DFT results

r2SCAN predicts that Zr₂Cu₃ (P4/nmm, no. 129) has a distance between nearest copper atoms of 2.62 Å and a Zr–Cu nearest-neighbor distance of 2.71 Å.